According to r2SCAN-L, TiFePd2 [I4/mmm] has a conventional cell volume (8 atoms) of 115.8 Å³ and a volume per atom of 14.47 Å³.
According to DFT (PBE), ScRbSe2 [R-3m] has a conventional cell volume (hexagonal axes) of 336.2 Å³ and a number of atoms in the cell of 12.
According to DFT (PBEsol), BAl2P2As [Imm2] has a conventional cell volume (Z = 2) of 215.7 Å³.
At the AM05 level, MoLiRbO4 [I-4] shows a conventional cell volume (14 atoms) of 263.8 Å³.
According to DFT (r2SCAN), B1 TlCl has a conventional cell volume (Z = 4) of 265.7 Å³.
According to PET-OMat-S (machine-learned potential), Ti7C2N5 [C2/m] has a conventional cell volume of 273.9 Å³ and a number of atoms in the cell of 28.
At the DFT (PBEsol) level, MgIn2TiO6 [P4/mmm] shows a conventional cell volume of 114.3 Å³ and a number of atoms in the cell of 10.
At the DFT (PBEsol) level, Ti3C [Immm] shows a conventional cell volume of 113.7 Å³ and a number of atoms in the cell of 8.
At the WC level, MoNbSi4 [P4/mmm] shows a conventional cell volume of 83.97 Å³ and a number of atoms in the cell of 6.
At the DFT (r2SCAN) level, IrRhCrMo [Pmmm] shows a conventional cell volume (Z = 1) of 56.28 Å³.
At the DFT (r2SCAN) level, NdZr3Ta2 [P4/mmm] shows a conventional cell volume (6 atoms) of 140.2 Å³.
According to GFN1-xTB (tight binding), GaN [R-3m] has a conventional cell volume (hexagonal axes) of 170.6 Å³, a number of atoms in the cell of 12 and a volume per atom of 14.21 Å³.